DFT results

With HSE, we obtain for monoclinic ZnInGeAs3 in Cm (remark: doubtful) a theoretical minimum direct band gap of 0.297 eV. Calculations on triclinic C10H15N3O8 in P1 (at 2 GPa) with HSE06+D3 yield a theoretical minimum direct band gap of 5.734 eV. Calculations on monoclinic Cs2RbTlPd2S4 in Cm with DD-RSH-CAM yield a theoretical minimum direct band gap of 2.851 eV. With HSE, we obtain for tetragonal CsK2AsO4 in I-42m (-0.5% uniaxial strain along [110]) a theoretical minimum direct band gap of 5.214 eV, a hole effective mass m_h* harmonically averaged over directions of 3.799 m₀, an E_strain of 0.023 meV atom⁻¹ and a uniaxial stress σ (positive in tension) of -0.074 GPa. Calculations on SnGeSi in C2/m (-1.6% biaxial strain in the (100) plane) with HSE yield a theoretical minimum direct band gap of 0.913 eV, an E_strain of 6.323 meV atom⁻¹ and a mean in-plane stress σ_∥ (positive = tensile) of -2.532 GPa. Calculations on monoclinic tin tantalum niobium oxide Sn2TaNbO7 in Cm with GGA-PBEsol yield a theoretical minimum direct band gap of 1.721 eV. With HSEsol+SOC, we obtain for Cu2ZnGeS2Te2 in C2 (+2.4% biaxial strain in the (001) plane) a theoretical minimum direct band gap of 0.875 eV. Calculations on AuInSSe in I212121 with r²SCAN (remark: doubtful: this method may have relaxed the cell to another structure than the given one) yield a theoretical minimum direct band gap of 0.708 eV.